| Formula | Symmetry | Case | Method | Result | experiment |
|---|---|---|---|---|---|
| Hf₂Zr₃Cu₃ | P6₃/mcm | - | r2SCAN | mass per unit volume 9.15 g/cm3; energy above the lowest-energy combination of other phases 121 meV atom⁻¹; cohesive energy 5.21 eV/atom; DOS(E_F) 1.09 per eV per atom | - |
| Li₃SbBr₆ | C2/m | - | r²SCAN+rVV10 | mass per unit volume 3.99 g/cm3; energy above the lowest-energy combination of other phases 28 meV atom⁻¹; cohesive energy 2.93 eV/atom | - |
| TaW₂N₃ | P4/mmm | - | r2SCAN | mass per unit volume 13.81 g/cm3; cohesive energy 7.02 eV/atom; DOS(E_F) 0.218 per eV per atom | - |
| cobalt(II) sulfide (CoS) | F4̄3m | treated as non-magnetic | r2SCAN | mass per unit volume 5.06 g/cm3; cohesive energy 4.12 eV/atom; DOS(E_F) 1.125 per eV per atom | CoS (P63/mmc): density 5.95 g/cm³, cohesive energy 4.1 eV per atom |
| ordered Ga₀.₅In₀.₅P | P4̄m2 | - | PBEsol | mass per unit volume 4.517 g/cm3; mean NN distance 2.433 angstrom; unit-cell parameter a 3.991 angstrom; length of lattice vector c 11.38 angstrom; ⟨d⟩ from the In site to its 4 NNs 2.519 angstrom | - |
| SrHfCd₄Sb₄ | P2/m | - | PBEsol | mass per unit volume 7.598 g/cm3; mean NN distance 2.964 angstrom; unit-cell parameter a 6.984 angstrom; unit cell dimension b 5.096 angstrom; length of lattice vector c 7.398 angstrom; β (conventional cell) 93.43 degrees | - |
| RbCu2F7 | Cmmm | - | r2SCAN | mass per unit volume 4.21 g/cm3; cohesive energy 3.45 eV/atom | - |
| Li₄Ba₂PbO₆ | P2₁/m | - | r2SCAN | mass per unit volume 5.60 g/cm3; cohesive energy 4.31 eV/atom | - |
| KTlMnO₄ | P3̄m1 | - | r2SCAN | mass per unit volume 5.03 g/cm3; energy above the lowest-energy combination of other phases 65 meV atom⁻¹; cohesive energy 4.03 eV/atom; DOS(E_F) 0.58 per eV per atom | - |
| ScPtSn | P6̄2m | - | r2SCAN | mass per unit volume 10.16 g/cm3; DOS(E_F) 0.35 per eV per atom | - |
| lithium cobalt phosphate (LiCoPO₄) | Pnma | - | r²SCAN+U | mass per unit volume 3.77 g/cm3; energy above the lowest-energy combination of other phases -5 meV atom⁻¹ | - |
| ZrW2O8 | P-3m1 | - | r2SCAN | mass per unit volume 5.29 g/cm3; energy above the lowest-energy combination of other phases 52 meV atom⁻¹; cohesive energy 6.68 eV/atom | ZrW2O8 (cubic, P213): density 5210 kg/m³ |